Calculated properties

Ba₃In₂As₄ (C2/m, monoclinic) by LDA → cell volume V (Z = 2) 534.5 Å³
HfRhIn₅ (P4/mmm, tetragonal) by PET-OMat-S (machine-learned potential) → cell volume V 155.1 Å³, number of formula units Z 1
BaSr₂Mg₃O₆ (C2, monoclinic) by r²SCAN → cell volume V 379.9 Å³, number of atoms in the cell 24, volume per atom 15.83 Å³
CsPb₃O₆ (P3̄1m, trigonal) by r²SCAN → cell volume V 225.5 Å³, number of atoms in the cell 10
LaIn3 (Pm-3m) by PET-OMAD-S (machine-learned potential) → cell volume V 103.9 Å³, number of formula units Z 1
In (indium) (I4/mmm, tetragonal) by LDA → cell volume V (2 atoms) 49.87 Å³
Ag2CuSiSe4 (I-4) by r²SCAN → cell volume V 373.8 Å³, number of formula units Z 2
Cu₄Hg₂Si₂Te₇S (P1, triclinic) by PET-MAD-S 1.6+D3(BJ) (machine-learned potential) → cell volume V 423.9 Å³, number of atoms in the cell 16
ZrTiC2 (P-3m1) by GGA-PBEsol → cell volume V 89.98 Å³, number of formula units Z 2
MgPb₂HgTe₄ (P2/m, monoclinic) by GGA-PBEsol → cell volume V 239.2 Å³, number of formula units Z 1
YFBr₂ (P6₃/mmc, hexagonal) by LDA → cell volume V (8 atoms) 176.7 Å³, volume per atom 22.08 Å³
In₃ClBr₂ (P6̄m2, hexagonal) by LDA → cell volume V 185.0 Å³, number of formula units Z 1
Li₄Fe₃Sb(PO₄)₄ (P1, triclinic) by r2SCAN+U → cell volume V 312.8 Å³, number of atoms in the cell 28, volume per atom 11.17 Å³
PdNi₂CuIn₆ (Pm, monoclinic) by GGA-PBEsol → cell volume V (Z = 1) 182.7 Å³
In₂Ga₂P₃Sb (Amm2, orthorhombic) by GGA-PBE → cell volume V (16 atoms) 413.4 Å³
TaNb₂N₅ (Cmc2₁, orthorhombic) by r²SCAN → cell volume V 410.3 Å³, number of atoms in the cell 32, volume per atom 12.82 Å³
SrAuAs (P6₃/mmc, hexagonal) by AM05 → cell volume V (Z = 2) 145.5 Å³
Ta₃WC₄ (R3̄m, rhombohedral) by GGA-PBEsol → cell volume V (hexagonal axes) 258.1 Å³, number of formula units Z 3
CaCu2SiSe4 (I-42m) by HSEsol → cell volume V (16 atoms) 361.7 Å³
CrSe (chromium(II) selenide) (P6₃/mmc, hexagonal) by GGA-PBEsol → cell volume V 64.84 Å³, number of atoms in the cell 4
CaSbS₂I (C2/m, monoclinic) by r2SCAN+rVV10 → cell volume V 566.0 Å³, number of formula units Z 4, volume per atom 28.30 Å³
MnFePtNi₉ (Amm2, orthorhombic) by r²SCAN → cell volume V 272.4 Å³, number of formula units Z 2
CdNi₂O₄ (Fd3̄m, cubic) by GGA-PBEsol → cell volume V (Z = 8) 603.4 Å³, volume per atom 10.77 Å³
NaNO₂ (sodium nitrite) (Amm2, orthorhombic) by vdW-DF3-opt2 → cell volume V (Z = 2) 104.4 Å³, volume per atom 13.05 Å³
Mn₂SSe (C222, orthorhombic) by GGA-PBE → cell volume V (8 atoms) 178.9 Å³, volume per atom 22.36 Å³
Zr₄CuAu₃AlGa₃ (R3m, rhombohedral) by MACE-MPA-0 (machine-learned potential) → cell volume V (hexagonal axes, Z = 3) 732.4 Å³, volume per atom 20.34 Å³
Sc₅MgIn₆ (Immm, orthorhombic) by r²SCAN → cell volume V (Z = 2) 532.6 Å³
Fe₂Co₂Pt (I4mm, tetragonal) by MACE-MPA-0 (machine-learned potential) (remark: doubtful: it relaxed to a cell whose proportions differ from the given one's by over 8%) → cell volume V 125.2 Å³, number of atoms in the cell 10
α-quartz beryllium fluoride (P3₁21, trigonal) by PET-OMat-S (machine-learned potential) → cell volume V 107.1 Å³, number of formula units Z 3, volume per atom 11.89 Å³
CuZrF₆ (copper(II) hexafluorozirconate) (P1̄, triclinic) by r²SCAN → cell volume V (8 atoms) 114.3 Å³
MgY2C2 (P-6m2) by GGA-PBE → cell volume V (Z = 1) 91.97 Å³
K₂BeF₄ (potassium tetrafluoroberyllate) (Pnma, orthorhombic) by r²SCAN → cell volume V (28 atoms) 401.0 Å³, volume per atom 14.32 Å³